Computed values

Formula  Symmetry  Functional  Electron DOS mass [m₀]  m*_DOS,h [m₀]  Averaged hole mass from the r2SCAN meta-GGA [m₀]  Closest approach in energy of the next band to the lowest conduction band in the vicinity of the CBM [eV]  m*_e along the lightest axis [m₀]  Effective electron mass m_n* in the direction of largest mass [m₀]
ordered SrSmGa0.75Al0.25O4  #1  r2SCAN  0.44  6.65  4.64  0.58  0.42  0.49